Bi2Te2.267Se0.733 (R-3m), random alloy by HSE => theoretical band-gap bowing 0.19 eV